HSE06 predicts that P on N's site next to Sc on Ga's site in wurtzite GaN [P63mc] (remark: P_N–Sc_Ga(+6) can rearrange into a lower defect; P_N–Sc_Ga(+6) may not be converged; shallow levels aren't counted) has a highest stable charge state of 6 e.
r2SCAN predicts that the (011) surface of La5N4F [Immm] (ending in half a plane of F over La) has a workfunction of 2.0 eV.
r2SCAN predicts that AlC12Si10V [P-42m] has a volume of 11 A^3/atom.
r2SCAN gives Rh3PdSn2 [Cmmm] an electric field gradient V_zz at Pd of 2.54 ×10²¹ V/m², an asymmetry parameter η of the Pd EFG tensor of 0.74, a Pd quadrupolar coupling constant C_Q (absolute value) of 40.5 MHz, a highest pure quadrupole resonance frequency of palladium of 11.2 MHz, an electric field gradient V_zz at Sn of -4.24 ×10²¹ V/m² and an asymmetry parameter η of the Sn EFG tensor of 0.02.
r2SCAN gives the cesium potassium sodium antimonide CsKNaSb [P-3m1] (-4.5% [11-20] uniaxial strain) (remark: without LO-TO splitting) a maximum zone-center phonon frequency (no LO-TO splitting) of 168 cm⁻¹.
HSE06 with spin–orbit coupling gives the strontium gallium phosphide Sr3GaP3 [Cmce] an intrinsic electrical conductivity divided by the relaxation time at 900 K of 0.0011 ×10¹⁸ per Ω m s.
PBEsol predicts that PSbSiZn [I212121] (remark: without LO-TO splitting) has a maximum zone-center phonon frequency (no LO-TO splitting) of 422 cm⁻¹.
r2SCAN+rVV10 gives the potassium chromium sulfide K3CrS3 [C2/m] an average Bader volume of K of 22.3 Å³, an average Bader volume of Cr of 12.1 Å³ and an average Bader volume of S of 37.9 Å³.
r2SCAN predicts that DyHfF7 [P21] has an ECS flatness of 1.662, a Wulff area fraction of the main facet family of 46 % and a mean surface energy of the equilibrium morphology of 0.50 J/m².
PBEsol gives the tungsten rhodium carbide W2RhC [P63/mmc] an intrinsic resistivity at 300 K of 22 μΩ-cm.
r2SCAN predicts that Sc3Se2Si [C2/c] has an a-axis length of 6.753 Å, a lattice parameter b of 11.60 Å, a lattice parameter c of 6.694 Å, a density ρ of 4.317 g cm⁻³, a ⟨d_NN⟩ of 2.696 Å and a conventional-cell β of 109.7 °.
r2SCAN predicts that NbMoPt6 [Pmm2] has a bare Drude plasma energy of 3.37 eV, a minimum principal-axis bare plasma energy ħω_p,min of 2.03 eV, a percentage of solar radiation absorbed by an opaque slab of 38 %, a visible transmittance T_vis at a film thickness of 10 nm of 10 %, a spectral extent of optical hyperbolicity of 0.00 eV and an average interband ε₂ between 800 and 2500 nm of 44.
r2SCAN gives B2 NiSi [Pm-3m] a Tc with μ* = 0.10 of 1.3 K and a Tc with μ* = 0.16 of 0.35 K.
PBEsol gives HfGa2-type Al2Ti a mean density of states in a window of roughly ±0.4 eV centred on E_F of 0.457 states/eV per atom.
r2SCAN gives Ca2F2Po [I4/mmm] an ab-plane effective electron mass of 0.74 m_e and an effective mass of electrons along the crystallographic c axis of 41 m_e.
PBEsol gives the strontium magnesium lead telluride Sr2MgPbTe4 [P2/m] an electron effective mass of 0.32 m_e.